First-principles data

| Crystal | Symmetry | System | Method | Remark | Result |
|---|---|---|---|---|---|
| tetragonal titanium orthosilicate | I-4m2 | - | DFT (PBE) | doubtful: the cell's symmetry or starting geometry may have kept it from a lower structure | volume per atom 21.0 Å³/atom |
| orthorhombic VRuP | Pmmn | - | DFT (PBEsol) | - | theoretical density 7.94 g/cm^3; total density of states (TDOS) at E<sub>F</sub> 0.91 per eV per atom |
| NaCl-type silver(I) iodide | - | temperature: 300, carriers: holes, doping: 19 | DFT (r2SCAN) | - | μ<sub>h</sub> (AMSET, 300 K, second-best axis) 23 cm² V⁻¹ s⁻¹; relative contribution of polar optical phonons to hole scattering in the pure crystal at room temperature 97 %; hole mobility at p = 10¹⁹ cm⁻³ and 300 K (AMSET) 72 cm² V⁻¹ s⁻¹; AMSET electrical conductivity at room temperature for a hole concentration of 10¹⁹ cm⁻³ 116 S/cm; p-type zT_max at room temperature for an assumed κ<sub>lat</sub> 0.53; deformation potential constant for holes 3.8 eV |
| monoclinic Ba<sub>2</sub>SbTe | P2<sub>1</sub>/m | treated as non-magnetic | DFT (r2SCAN) | - | theoretical density 5.15 g/cm^3; atomisation energy per atom 3.86 eV/atom |
| hexagonal RbKFe<sub>4</sub>O<sub>7</sub> | P6<sub>3</sub>mc | - | DFT (r2SCAN) | - | largest atom-resolved magnetic moment 3.50 μ_B; magnetization 0.00 T; energy by which FM order is favored over the best competing order -395 meV per magnetic atom |
| trigonal SnGeSe<sub>4</sub> | P-3m1 | - | rVV10 | - | lowest Γ-point phonon frequency excluding acoustic modes (imaginary reported as negative) 25.02 1/cm |
| Zr3Pd | P4/mmm | - | DFT (PBE) | - | minimum directional plasma frequency 3.69 eV; plasma frequency maximized over polarization directions 4.14 eV; root-mean-square Fermi speed ⟨v_F²⟩^(1/2) 3.93 10⁵ m/s; ρλ product 12.8 10⁻¹⁶ Ω m²; (ρλ)_min (best transport axis) 12.1 10⁻¹⁶ Ω m²; ρλ along the worst axis 14.6 10⁻¹⁶ Ω m² |
| MnVO3 | Cc | - | PBE+U | - | theoretical density 4.75 g/cm^3 |